Calculated properties

With r²SCAN, we obtain for Nb12PdIn3 (Pmmm) a Re(ε) at 633 nm of -8.0 and a dielectric loss factor ε″ at 633 nm wavelength of 30.